DFT-r2SCAN run on Pr2ThS5 (space group Pnma), T = 600 K finished: frequency below which heat is carried in 100 nm grains (50%) = 45 cm-1, frequency below which heat is carried in 100 nm grains (90%) = 116 cm-1
r2SCAN+rVV10 run on YAsS3 (space group Ama2), T = 300 K finished: frequency below which heat is carried in 100 nm grains (50%) = 46 cm-1, frequency below which heat is carried in 100 nm grains (90%) = 160 cm-1
DFT-r2SCAN run on Ca2Sc2Si2O (space group I4/mmm), T = 300 K finished: frequency below which heat is carried in 100 nm grains (50%) = 104 cm-1, frequency below which heat is carried in 100 nm grains (90%) = 250 cm-1
DFT-r2SCAN run on AgCr2S4 (space group Fd-3m), T = 600 K finished: frequency below which heat is carried in 100 nm grains (50%) = 55 cm-1, frequency below which heat is carried in 100 nm grains (90%) = 158 cm-1
DFT-r2SCAN run on CuF3 (space group R-3c), T = 300 K finished: frequency below which heat is carried in 100 nm grains (50%) = 106 cm-1, frequency below which heat is carried in 100 nm grains (90%) = 293 cm-1
DFT-r2SCAN run on SrCuCr2O8 (space group P-1), T = 300 K finished: frequency below which heat is carried in 100 nm grains (50%) = 71 cm-1, frequency below which heat is carried in 100 nm grains (90%) = 365 cm-1
DFT-r2SCAN run on MnScInS4 (space group Imma), T = 300 K finished: frequency below which heat is carried in 100 nm grains (50%) = 53 cm-1, frequency below which heat is carried in 100 nm grains (90%) = 161 cm-1
DFT-r2SCAN run on L-LiTa3O8, T = 600 K finished: frequency below which heat is carried in 100 nm grains (50%) = 55 cm-1, frequency below which heat is carried in 100 nm grains (90%) = 159 cm-1